| compound | space group | method | result |
|---|---|---|---|
| hexagonal Al$_{6}$CuNi | P-6m2, No. 187 | LDA | cell volume (Z = 1) 116.2 Å³ |
| Pd7AuIn4 | P-6m2 | SCAN | volume of the unit cell 200.8 Å³; number of atoms in the cell 12; volume per atom 16.73 Å³ |
| monoclinic BaSe$_{6}$W$_{2}$ | C2/m, No. 12 | r²SCAN | volume of the conventional unit cell (18 atoms) 516.6 Å³ |
| Y3Zr2N4 | C2/m | r²SCAN | volume of the conventional unit cell (Z = 2) 275.8 Å³; volume per atom 15.32 Å³ |
| tetragonal CoTi$_{3}$ | P4/mmm, No. 123 | PBEsol | cell volume V 57.63 Å³; number of atoms in the cell 4; volume per atom 14.41 Å³ |
| triclinic IrO$_{6}$Sr$_{2}$Zn | P-1, No. 2 | r²SCAN | conventional cell volume (10 atoms) 123.5 Å³ |
| monoclinic Al$_{3}$InN$_{4}$ | C2/m, No. 12 | SevenNet-l3i5 (machine-learned potential) | cell volume V 155.6 Å³; number of formula units Z 2 |
| Co2Mn3Fe(PO4)6 | P1 | r2SCAN+U | volume of the unit cell 421.6 Å³; number of formula units Z 1 |
| tetragonal Ag$_{4}$Ti$_{3}$ | I4/mmm, No. 139 | r²SCAN | unit-cell volume (14 atoms) 236.4 Å³; volume per atom 16.89 Å³ |
| Ir5Pt3 | P4/mmm | r2SCAN-L | unit cell volume (8 atoms) 119.9 Å³; volume per atom 14.99 Å³ |
| monoclinic Ag$_{3}$H$_{4}$LiPt$_{2}$ | C2, No. 5 | PBEsol | unit-cell volume (20 atoms) 221.2 Å³ |
| trigonal CSi | P3m1, No. 156 | PBE | unit cell volume 88.78 Å³; number of formula units Z 4 |
| rhombohedral Al$_{3}$AsGa$_{4}$P$_{6}$ | R3m, No. 160 | PET-OMAD-S (machine-learned potential) | conventional cell volume (hexagonal axes, 42 atoms) 865.3 Å³ |
| rhombohedral BaO$_{8}$Sc$_{2}$Si$_{2}$ | R-3, No. 148 | r²SCAN | conventional cell volume (hexagonal axes) 519.5 Å³; number of formula units Z 3; volume per atom 13.32 Å³ |
| AlCo | Pnma | HISS | unit cell volume 90.79 Å³; number of formula units Z 4 |
| tetragonal Te$_{4}$V | P4/mcc, No. 124 | PBEsol | unit cell volume (10 atoms) 271.0 Å³; volume per atom 27.10 Å³ |